Simulation summary

Ta4RhFe3 (P4/mmm, no. 123) was studied in hybrid DFT (HSE06) (remark: another spin order may be lower), where its total spin moment equals 4.92 μB per formula unit. Within DFT (r2SCAN), KLiU2S4 (Cmcm, no. 63) is found to have a magnetic moment of 6.0 μB per formula unit. Ir2Pt2Cu (R-3m) was studied in DFT (r2SCAN), where its total magnetic moment equals 0.00 μB/formula unit. Ba5C2F2 (C2/m) was studied in DFT (r2SCAN), where its magnetic moment per formula unit equals 0.68 μB. Within hybrid DFT (HSE06), MgHf2CN2 (P-3m1, no. 164) is found to have a magnetic moment of 0.00 μB/formula unit. Within DFT (r2SCAN), ZrCr2 (Cmcm) is found to have a total spin moment of 0.14 μB per formula unit. BaNi2In9 (P6/mmm, no. 191) was studied in DFT (PBE), where its total spin moment equals 0.00 μB per formula unit. MnGeTe3 (R-3, no. 148) was studied in DFT (LDA), where its M_tot equals 3.52 μB per formula unit. Hf2MoSi2 (P4/mbm, no. 127) was studied in DFT (r2SCAN), where its total spin moment equals 0.00 μB per formula unit. HgIn2Ge2Si3As4 (Cc) was studied in DFT (r2SCAN), where its total magnetic moment equals 0.00 μB/formula unit. Within DFT (r2SCAN), Zr2B3 (Cmcm, no. 63) is found to have a total magnetic moment of 0.00 μB per formula unit. Within DFT (r2SCAN), L12 Fe3Pt is found to have a M_tot of 9.34 μB per formula unit. TiV2NbO8 (C222, no. 21) was studied in SOGGA (remark: another spin order may be lower), where its magnetic moment per formula unit equals 2.90 μB. Within DFT (r2SCAN), AgCu2InF8 (I-4, no. 82) is found to have a magnetic moment of 2.00 μB/formula unit. Ni6AlTe2 (I4mm, no. 107) was studied in DFT (r2SCAN), where its magnetic moment equals 0.00 μB/formula unit. Within r2SCAN+U, CaFe2SnO6 (R3, no. 146) is found to have a M_tot of 0.00 μB per formula unit. Ta3Mn8Al5 (I4/mmm) was studied in DFT (r2SCAN), where its total magnetic moment equals 21.25 μB per formula unit. KTiCl3 (P6_3/mmc, no. 194) was studied in rev-vdW-DF2 (remark: the magnetic order is undecided), where its total magnetic moment equals 0.00 μB/formula unit. CuZn2Sb2O8 (C2/m, no. 12) was studied in DFT (r2SCAN), where its net moment equals 0.00 μB/formula unit. TiTaO4 (P-4m2, no. 115) was studied in DFT (PBE) (remark: another spin order may be lower), where its total spin moment equals 0.87 μB/formula unit. Within r2SCAN+U+rVV10, K3MnIn3Br8 (R-3m, no. 166) is found to have a magnetic moment of 5.00 μB/formula unit. Within r2SCAN+rVV10, GaSiAsS (P-6m2, no. 187) is found to have a total spin moment of 0.00 μB per formula unit. Within DFT (r2SCAN), La3Nb8O24 (C2/m, no. 12) is found to have a total magnetic moment of 0.00 μB/formula unit. Within LAK, Heusler Cu2NiSn is found to have a magnetic moment of 0.00 μB/formula unit.